## Sc6Sn2O (Fm-3m)
LDA results
volume of the unit cell (36 atoms): 669.7 Å³

## Ra2ZnSO6 (Fm-3m)
PBEsol results
unit-cell volume (Z = 4): 502.7 Å³

## Ca2TiSnO6 (P4/mmm)
PBE results
unit cell volume (10 atoms): 127.3 Å³

## Rb5Pu2F12 (C2/m)
r2SCAN+U results
volume of the unit cell (38 atoms): 755.1 Å³

## antiperovskite Sr3SnO (Pm-3m)
r²SCAN results
conventional cell volume: 136.3 Å³
number of atoms in the cell: 5

## Hg4SSe2Te (P4/mmm)
r²SCAN results
conventional cell volume: 196.4 Å³
number of atoms in the cell: 8
volume per atom: 24.55 Å³

## bismuth monotelluride (Fm-3m)
PBEsol results
conventional cell volume: 261.9 Å³
number of formula units Z: 4
volume per atom: 32.73 Å³

## Y5SbBi4 (Immm)
PBEsol results
cell volume: 599.8 Å³
number of atoms in the cell: 20
volume per atom: 29.99 Å³

## In2AlNSb2 (Imm2)
PBEsol results
cell volume V (12 atoms): 293.2 Å³
volume per atom: 24.43 Å³

## rhombohedral tetraaluminium tricarbide
PET-OMAD-S (machine-learned potential) results
cell volume (hexagonal axes, 21 atoms): 241.2 Å³
volume per atom: 11.49 Å³

## BaAl4S7 (Pmn21)
r²SCAN results
unit cell volume: 552.2 Å³
number of atoms in the cell: 24

## SrNiPdInSi (Pma2)
HSE06 results
volume of the unit cell (20 atoms): 390.6 Å³